Computed values

- Cl4INa (space group P4/mbm, no. 127): r2SCAN meta-GGA formation energy -0.86 eV per atom